Calculated properties

Formula & Symmetry & Theory & Drude plasma frequency [eV] & √⟨v_F²⟩ [×10⁵ m/s] & Electrical resistivity times electron MFP [×10⁻¹⁶ Ω m²] & ħω_p,min [eV] & Drude plasma energy (maximum over directions) [eV] & ρλ product along the best axis [×10⁻¹⁶ Ω m²] \\
\hline
tetragonal magnesium rhodium germanide MgRh$_{2}$Ge & P4/mmm, #123 & r2SCAN & 3.47 & 3.83 & 21.2 & 2.98 & 4.29 & 13.4 \\
tetragonal cobalt nickel copper nitride Co$_{2}$NiCuN & P4/mmm, #123 & r2SCAN & 3.17 & 2.50 & 15.2 & 2.98 & 3.52 & 13.0 \\
Fe2NiPt3 & P4/mmm & r2SCAN & 6.53 & 4.84 & 7.40 & 5.63 & 6.94 & 6.01 \\
hexagonal Ti-Cu-Ga compound TiCuGa & P6$_{3}$/mmc, #194 & r2SCAN & 3.44 & 3.26 & 14.8 & 2.37 & 4.92 & 7.80 \\
tetragonal V-Rh-Al compound VRhAl$_{5}$ & P4/mmm, #123 & r2SCAN & 4.54 & 5.62 & 14.6 & 4.18 & 4.71 & 13.4 \\
Zr2PdPt & Pmn21 & r2SCAN & 3.00 & 3.14 & 18.5 & 2.70 & 3.26 & 15.9 \\
monoclinic La$_{6}$GeS$_{5}$ & C2/m, #12 & r2SCAN+rVV10 & 4.24 & 6.41 & 18.1 & 4.14 & 4.37 & 17.2 \\
tetragonal tantalum niobium boride TaNb$_{2}$B$_{2}$ & P4/mbm, #127 & r2SCAN & 4.56 & 6.18 & 15.3 & 4.10 & 5.36 & 11.5 \\